Simulation summary

crystal  space group  functional  superconducting critical temperature T_c from the isotropic Eliashberg equations [K]
rhombohedral Nb3Mo3Al2  No. 155  isotropic Eliashberg theory in r2SCAN  11.1
TmTa2B6  P6/mmm  isotropic Eliashberg theory in r2SCAN  0.5
AlTi3N4  Pm-3m  isotropic Eliashberg theory in r2SCAN  9.7